Simulation summary

Ba2AlTaO6 (barium aluminum tantalate) in Fm-3m / SCAN (remark: doubtful) / direction-averaged hole mass m_h (harmonic mean) 1.220 m0